{"compound": "K₃PaSn₂S₆", "space_group": "C2/m, no. 12", "system": "Sn vacancy, optimal growth conditions for forming the defect", "method": "r²SCAN+rVV10 with HSE06 band edges", "defect formation energy with EF halfway between the VBM and CBM [eV]": 0.04}